Simulation summary

At the r2SCAN meta-GGA level, Ba$_3$Mg$_2$(CO$_3$)$_4$(C$_2$O$_4$) [P$\bar{1}$] shows a D$_{calc}$ of 3.89 g/cc, a signed distance to the hull of all other phases (positive above) of 38 meV/atom and a cohesive energy (E$_{coh}$) of 5.95 eV atom⁻¹.